## monoclinic NaSbP$_{2}$S$_{6}$ [P2$_{1}$/c]
r2SCAN meta-GGA results
hole density-of-states effective mass: 3.1 m_e
300 K effective density of valence-band states N$_{V}$: 1.4e+20 per cm³
valence-band separation E$_{v1}$ − E$_{v2}$: 0.00 eV

## Mg(O2)F2 [C2/m]
r²SCAN+rVV10 results
hole density-of-states effective mass: 16 m_e
300 K effective density of valence-band states N$_{V}$: 1.5e+21 per cm³
splitting between the top valence band and the next same-spin band: 0.24 eV